Crystal  Symmetry  Functional  Shear modulus G [GPa]  Young's modulus [GPa]  ν  Calculated density [g/cc]  Bulk modulus of elasticity [GPa]  Elastic anisotropy (universal index)  experimental value
La₃Ni₂In₄  C2/m, No. 12  DFT-r2SCAN  27.7  72.8  0.31  7.28  63.5  0.50  -
FeNi₂  C2/m, No. 12  DFT-r2SCAN  83.3  220  0.32  8.72  200  1.3  FeNi2 (awaruite, Pm-3m): density 8.1 g/cm³ (natural mineral, specific gravity, minor Co, S and SiO2)
Sr₂PtAgN  P4/mmm, No. 123  DFT-r2SCAN  34.1  87.7  0.29  7.23  60.9  1.5  -
Ho₃Ga₅O₁₂  Ia3̄d, No. 230  DFT-r2SCAN  92.2  237  0.28  7.51  181  0.02  -